DFT results

SevenNet-0 (machine-learned potential) predicts that Mg2ZrTaN4 [P2/m] has a cell volume V of 89.02 Å³ and a number of atoms in the cell of 8.
r2SCAN meta-GGA gives YAl3C [Cmcm] a cell volume V (Z = 4) of 343.8 Å³.
DFT (PBEsol) predicts that Pt2Ni2GeSi3 [Pm] has a cell volume V of 109.4 Å³ and a number of formula units Z of 1.
r²SCAN+rVV10 predicts that AcAuBi2 [P4/nmm] has a cell volume V of 236.2 Å³ and a number of atoms in the cell of 8.
rVV10 predicts that Zr2SSe3 [C2/m] has a cell volume V of 610.2 Å³ and a number of formula units Z of 4.
HSE06 hybrid DFT predicts that V3Cr [Immm] has a cell volume V of 100.1 Å³, a number of atoms in the cell of 8 and a volume per atom of 12.51 Å³.
BLYP predicts that AuInGa4Se8 [P-42m] has a cell volume V of 405.5 Å³, a number of atoms in the cell of 14 and a volume per atom of 28.96 Å³.
PET-OMat-S (machine-learned potential) predicts that HfW2ZrSi4 [Pm] has a cell volume V of 252.4 Å³, a number of formula units Z of 2 and a volume per atom of 15.78 Å³.